Computed values

gallium aluminum oxide (GaAlO₃) (R3c, #161) by MACE-MPA-0 (machine-learned potential) => volume of the conventional unit cell (hexagonal axes) 279.4 Å³, number of formula units Z 6
ordered Mg₀.₂₅Zn₀.₇₅S (P3m1, #156) by PET-MAD-S 1.6 (machine-learned potential) => volume of the conventional unit cell 162.9 Å³, number of atoms in the cell 8
silver thallium oxide (AgTlO₂) (R3̄m, #166) by r2SCAN+D4 => volume of the conventional unit cell (hexagonal axes, Z = 3) 193.3 Å³
barium strontium tin oxide (Ba₂SrSn₃O₉) (P4/mmm, #123) by r2SCAN => volume of the conventional unit cell (15 atoms) 208.7 Å³